First-principles data

compound  symmetry  case  method  remark  ΔH$_f$ (E$_F$ = E$_{VBM}$ + E$_g$/2) [eV]
ErMoO$_4$F  P2$_1$/c, #14  point defect $\mathrm{v_{Er}}$, at the defect's most favorable μ limit  r2SCAN with HSE06 band edges  -  4.77
Mg3ZnTe4  P-43m  interstitial Te, in the growth that favours it most  r2SCAN+rVV10 with HSE06 band edges  -  1.67
α-V2O5  Pmmn  Ti on V's site, in the growth that favours it most  r2SCAN+rVV10 with HSE06 band edges  -  1.80
Ba$_2$Si$_3$O$_8$  P2$_1$, #4  point defect $\mathrm{Al_{Si}}$, 2a site at x = 0.47, y = 0.53, z = 0.81, growth conditions giving the lowest defect formation energy  r2SCAN with HSE06 band edges  -  0.32
NaBaPdH$_3$  P6$_3$/mmc, #194  point defect $\mathrm{v_{H}}$, host decomposition products as atomic reservoirs  r2SCAN with HSE06 band edges  -  0.42
MgSiP$_2$  Pna2$_1$, #33  point defect $\mathrm{Al_{Mg}}$, at the defect's most favorable μ limit  r2SCAN with HSE06 band edges  -  0.27
Cs$_2$PtC$_2$  P-3m1, #164  point defect $\mathrm{N_{C}}$, at the defect's most favorable μ limit  r2SCAN with HSE06 band edges  further charges may be stable  -0.14
Y$_4$Ga$_2$O$_9$  P2$_1$/c, #14  point defect $\mathrm{O_{i}}$, at the defect's most favorable μ limit  r2SCAN with HSE06 band edges  -  0.96
bismuthinite (Bi$_2$S$_3$)  -  point defect $\mathrm{Sn_{Bi}}$, growth environment most conducive to this defect, lattice site 4c (0.01, 0.25, 0.17)  r2SCAN+rVV10 with HSE06 band edges  further charges may be stable  0.69
Ag$_2$MgSiSe$_3$S  Cm, #8  point defect $\mathrm{Ni_{Mg}}$, at the defect's most favorable μ limit  r2SCAN with HSE06 band edges  -  0.40
K3ErSi3O8(OH)2  Pnma  K on Er's site, in the growth that favours it most  r2SCAN with HSE06 band edges  further charges may be stable  1.88
Zr(PO$_4$)F  C2/c, #15  point defect $\mathrm{v_{F}}$, at the defect's most favorable μ limit  r2SCAN with HSE06 band edges  further charges may be stable  1.62
LiTa$_3$O$_8$  C2/c, #15  point defect $\mathrm{Mg_{Li}}$, at the defect's most favorable μ limit  r2SCAN with HSE06 band edges  further charges may be stable  -1.84
Sr2PO3N  Pnma  O vacancy, site 8d at 0.23 0.53 0.33, in the growth that favours it most  r2SCAN with HSE06 band edges  further charges may be stable  0.91
edgarbaileyite (Hg$_6$Si$_2$O$_7$)  -  point defect $\mathrm{N_{O}}$, 4i, frac. coords. 0.19 0 0.88, atomic μ fixed by the host's decomposition phases  r2SCAN with HSE06 band edges  -  4.09
SrCu2GeS4  P3221  Sb on Ge's site, in the growth that favours it most  r2SCAN with HSE06 band edges  -  1.55
RbSmO2  R-3m  Sm on Rb's site, in the growth that favours it most  r2SCAN with HSE06 band edges  further charges may be stable  -0.03
Li$_2$O$_2$  C2/m, #12  point defect $\mathrm{v_{Li}}$, host decomposition products as atomic reservoirs  r2SCAN with HSE06 band edges  further charges may be stable  -0.02
Cu$_2$HfSe$_3$  C2/m, #12  point defect $\mathrm{Cu_{i}}$, at the defect's most favorable μ limit  r2SCAN with HSE06 band edges  -  0.56
Rh2O3(II)-type In$_2$O$_3$  -  point defect $\mathrm{Zr_{In}}$, at the defect's most favorable μ limit  r2SCAN with HSE06 band edges  Its formation energy is below zero at every Fermi level, so either the crystal takes up this defect in bulk, or a competing phase that would limit it isn't listed  -1.45
Ba3HfF10  Cmcm  interstitial H, in the growth that favours it most  r2SCAN with HSE06 band edges  -  0.77
h-BN  -  point defect $\mathrm{Li_{B}}$, at the defect's most favorable μ limit  r2SCAN+rVV10 with HSE06 band edges  -  5.28
antifluorite Na$_2$S  Fm-3m, #225  point defect $\mathrm{v_{S}}$, at the defect's most favorable μ limit  r2SCAN with HSE06 band edges  further charges may be stable  -0.01
BiF$_5$  I4/m, #87  point defect $\mathrm{Mo_{Bi}}$, host decomposition products as atomic reservoirs  r2SCAN+rVV10 with HSE06 band edges  further charges may be stable  0.56
Ag$_3$NSeO$_3$  R3c, #161  point defect $\mathrm{Ag_{i}}$, host decomposition products as atomic reservoirs  r2SCAN with HSE06 band edges  -  1.04
Mg$_4$CdS$_5$  I-4m2, #119  point defect $\mathrm{Li_{Cd}}$, at the defect's most favorable μ limit  r2SCAN with HSE06 band edges  -  0.27
Mg$_2$Ga$_2$SeS$_4$  P-3m1, #164  point defect $\mathrm{v_{Ga}}$, at the defect's most favorable μ limit  r2SCAN+rVV10 with HSE06 band edges  further charges may be stable  1.35
TlBiTe$_2$  R-3m, #166  point defect $\mathrm{Te_{i}}$, at the defect's most favorable μ limit  r2SCAN+rVV10 with HSE06 band edges  -  1.38
lisiguangite (BiCuPtS$_3$)  -  point defect $\mathrm{Pb_{Bi}}$, at the defect's most favorable μ limit  r2SCAN with HSE06 band edges  -  0.08
Zn$_2$GaPN$_4$  I-4, #82  point defect $\mathrm{C_{N}}$, host decomposition products as atomic reservoirs  r2SCAN with HSE06 band edges  -  2.06
hexagonal antiperovskite Ba$_3$SbN  -  point defect $\mathrm{Cr_{Ba}}$, at the defect's most favorable μ limit  r2SCAN+rVV10 with HSE06 band edges  further charges may be stable  1.68
Hg$_4$BeSe$_5$  I-4, #82  point defect $\mathrm{F_{Se}}$, 8g position, fractional coordinates 0.08, 0.82, 0.79, growth environment where the defect forms most readily  r2SCAN+rVV10 with HSE06 band edges  -  1.10